First-principles data

Within PBEsol, Ba₂SrCa₃Mg₆ [C2/m] is found to have a conventional cell volume (Z = 2) of 812.3 Å³.
Within PBE, AuGaTe₂ [P4/nmm] is found to have a unit cell volume of 198.9 Å³ and a number of atoms in the cell of 8.
Within PET-MAD-S 1.6 (machine-learned potential), BaSrAuGe [R3m] is found to have a cell volume V (hexagonal axes) of 461.5 Å³, a number of atoms in the cell of 12 and a volume per atom of 38.46 Å³.
Within r²SCAN, Ga3O4 [Fd-3m] is found to have a unit cell volume (56 atoms) of 611.4 Å³.
Within r²SCAN, Mg₄SSe₂Te [C222] is found to have a cell volume V of 1290 Å³ and a number of atoms in the cell of 48.
Within r²SCAN, Mn₂Co₂Ga₃ [I4/mmm] is found to have a volume of the conventional unit cell of 179.2 Å³ and a number of atoms in the cell of 14.
CeAl2 [Fd-3m] was studied in SCAN, where its unit-cell volume (Z = 8) equals 500.2 Å³.
Within r²SCAN, Ac₃Cu₂CmO₈ [P4mm] is found to have a cell volume V of 211.1 Å³, a number of atoms in the cell of 14 and a volume per atom of 15.08 Å³.
Within r2SCAN+U, Fe2OF4 [P2/m] is found to have a unit cell volume of 187.2 Å³, a number of formula units Z of 2 and a volume per atom of 13.37 Å³.
Within r2SCAN+rVV10, Al₂GaAs₃ [Cmc2₁] is found to have a volume of the unit cell of 543.8 Å³ and a number of formula units Z of 4.
InGa₅N₅As [P3m1] was studied in rev-vdW-DF2, where its volume of the conventional unit cell (12 atoms) equals 168.1 Å³.
FeTi2Si2 [C2/m] was studied in PBEsol, where its volume of the unit cell (20 atoms) equals 274.5 Å³.
Within MACE-MPA-0 (machine-learned potential), LiAgSe [F4̄3m] is found to have a unit cell volume (Z = 4) of 249.1 Å³.
Within BEEF-vdW, CsRb₃Ni₂O₄ [Amm2] is found to have a unit cell volume (20 atoms) of 510.7 Å³.
CsCeCdSe3 [Cmcm] was studied in r²SCAN, where its volume of the conventional unit cell equals 817.4 Å³ and its number of atoms in the cell equals 24.
TaAlRu4 [F-43m] was studied in PBEsol, where its conventional cell volume equals 357.2 Å³ and its number of formula units Z equals 4.
rock salt lanthanum monoselenide was studied in AM05, where its unit cell volume (Z = 4) equals 218.7 Å³.
Within PBEsol, HfNbVIrO8 [Pmmm] is found to have a volume of the unit cell of 133.7 Å³ and a number of atoms in the cell of 12.
Ni₅Pt₆ [P1] was studied in r²SCAN, where its conventional cell volume (Z = 1) equals 148.5 Å³ and its volume per atom equals 13.50 Å³.
Y₅Fe₅Cd [Cmcm] was studied in PBE, where its unit-cell volume equals 911.2 Å³ and its number of formula units Z equals 4.
Within r²SCAN, AlB₂P₂As [Imm2] is found to have a unit cell volume (Z = 2) of 180.1 Å³ and a volume per atom of 15.01 Å³.
Ag₃AuSn₂ [P3̄m1] was studied in r²SCAN, where its unit cell volume (6 atoms) equals 120.7 Å³.
Ga₂GeTe [I4̄2d] was studied in PET-MAD-S 1.6 (machine-learned potential), where its unit cell volume equals 422.5 Å³ and its number of formula units Z equals 4.
Within r²SCAN, Pb₂ZrTiO₆ (PZT 50/50) [P4mm] is found to have a unit-cell volume of 137.9 Å³ and a number of atoms in the cell of 10.
YPt₂SnP [P4/nmm] was studied in PBEsol, where its unit-cell volume equals 191.6 Å³ and its number of atoms in the cell equals 10.
Within optB86b-vdW, NaSbS2 [Pm] is found to have a unit cell volume (Z = 1) of 95.16 Å³.
PdFe [R3̄m] was studied in SevenNet-0 (machine-learned potential), where its cell volume (hexagonal axes) equals 82.87 Å³ and its number of atoms in the cell equals 6.
Within LDA, hexagonal tungsten disilicide [P6₂22] is found to have a cell volume V of 117.9 Å³, a number of formula units Z of 3 and a volume per atom of 13.10 Å³.
Within revTPSS, RbTiO(PO₄) (rubidium titanyl phosphate) [Pna2₁] is found to have a cell volume of 906.9 Å³ and a number of formula units Z of 8.
Lu₂ZrO₅ [P2₁/c] was studied in r²SCAN, where its volume of the unit cell (Z = 8) equals 828.8 Å³ and its volume per atom equals 12.95 Å³.
BaSrWMoO₈ [I4̄] was studied in r²SCAN, where its volume of the conventional unit cell (24 atoms) equals 377.7 Å³ and its volume per atom equals 15.74 Å³.
Within r²SCAN, CrMoO4 [Cmmm] is found to have a cell volume V of 249.1 Å³ and a number of formula units Z of 4.